Task: estimate the DFT-PBEsol result for Ca2SeF2 in I4/mmm.
Answer: static refractive index n(0) averaged over directions 2.116 and extraordinary minus ordinary refractive index -0.303

Task: estimate the DFT-PBEsol result for HfPt2O6 in P-31m.
Answer: static refractive index n(0) averaged over directions 2.838